First-principles data

Within r²SCAN+rVV10, Al1 F6 Li3 in R-3m is found to have a cell volume (hexagonal axes) of 715.8 Å³ and a number of atoms in the cell of 60.